Computed values

| formula | space group | functional | result |
|---|---|---|---|
| La6SnSb5 | C2/m | r²SCAN+rVV10 | minimum lanthanum–antimony bond distance d_min 3.25 Å; minimum lanthanum–tin bond distance d_min 3.28 Å |
| monoclinic CaAgF5 | P2_1/c | r²SCAN | total magnetic moment per atom 0.00 μB/atom |
| CePd2Sn2 | P21/m | r²SCAN | electronic density of states N(EF) with SO coupling 0.57 per eV per atom |
| trigonal Au6In2Ga | P-3m1 | r²SCAN | wavelength of the dip in reflectivity 540 nm; reflectivity at the bottom of the spectral dip 53 % |